DFT results

- SnB2F8 in #126: HSE06+D3 scattering efficiency of the strongest Raman line above 50 cm⁻¹ in HSE06 13.1 10⁻⁹ per cm and steradian, scattering efficiency of all the Raman lines above 50 cm⁻¹, longitudinal ones aside, in HSE06 62.0 10⁻⁹ per cm and steradian, share of the strongest Raman line in the spectrum's area, in HSE06 21 %, highest vibration at Γ, without the longitudinal shift, in HSE06 1170 cm⁻¹